Simulation summary

r2SCAN+U+rVV10 run on trigonal Br8CsGe2V in P-3 finished: nearest neighbours (Ge–Br) = 2.43 Å, nearest neighbours (V–Br) = 2.55 Å, nearest neighbours (Cs–Br) = 3.66 Å
DFT (r2SCAN) run on Li2InGaO4 in I-4, at 6 GPa finished: volume = 11 Å³/atom